First-principles data

Formula  Space group  Method  m*_DOS,h (HSE06) [m₀]
ZnIn2GeN4  #121  HSE06 with spin-orbit coupling where it matters, at 300 K  1.63